1. trigonal Ca2PdIn6 (P-3m1): r2SCAN meta-GGA ratio of absorption cross-section to particle volume for a small sphere suspended in water at wavelengths of 400 to 700 nm 18 μm²/μm³, ratio of absorption cross-section to particle volume for a small sphere suspended in water at wavelengths of 700 to 1350 nm 3.2 μm²/μm³
2. Ti4GaSi7 (I-4m2): r2SCAN meta-GGA ratio of absorption cross-section to particle volume for a small sphere suspended in water at wavelengths of 400 to 700 nm 9.4 μm²/μm³, ratio of absorption cross-section to particle volume for a small sphere suspended in water at wavelengths of 700 to 1350 nm 3.8 μm²/μm³
3. tetragonal Mg2GaAl9 (P4/mmm): r2SCAN meta-GGA ratio of absorption cross-section to particle volume for a small sphere suspended in water at wavelengths of 400 to 700 nm 3.0 μm²/μm³, ratio of absorption cross-section to particle volume for a small sphere suspended in water at wavelengths of 700 to 1350 nm 1.2 μm²/μm³
4. tetragonal Ba5Rh2Au (I4/mcm): r2SCAN meta-GGA ratio of absorption cross-section to particle volume for a small sphere suspended in water at wavelengths of 400 to 700 nm 22 μm²/μm³, ratio of absorption cross-section to particle volume for a small sphere suspended in water at wavelengths of 700 to 1350 nm 6.5 μm²/μm³
5. hexagonal Mg2PtAl3 (P63/mmc): r2SCAN meta-GGA ratio of absorption cross-section to particle volume for a small sphere suspended in water at wavelengths of 400 to 700 nm 11 μm²/μm³, ratio of absorption cross-section to particle volume for a small sphere suspended in water at wavelengths of 700 to 1350 nm 4.8 μm²/μm³
6. tetragonal Ti3TaNi2 (P4/mmm): r2SCAN meta-GGA ratio of absorption cross-section to particle volume for a small sphere suspended in water at wavelengths of 400 to 700 nm 14 μm²/μm³, ratio of absorption cross-section to particle volume for a small sphere suspended in water at wavelengths of 700 to 1350 nm 4.4 μm²/μm³
7. tetragonal La2Cu3InGa4 (P-4m2): r2SCAN meta-GGA ratio of absorption cross-section to particle volume for a small sphere suspended in water at wavelengths of 400 to 700 nm 17 μm²/μm³, ratio of absorption cross-section to particle volume for a small sphere suspended in water at wavelengths of 700 to 1350 nm 6.7 μm²/μm³
8. orthorhombic SrLaAg2 (Amm2): r2SCAN meta-GGA ratio of absorption cross-section to particle volume for a small sphere suspended in water at wavelengths of 400 to 700 nm 35 μm²/μm³, ratio of absorption cross-section to particle volume for a small sphere suspended in water at wavelengths of 700 to 1350 nm 7.2 μm²/μm³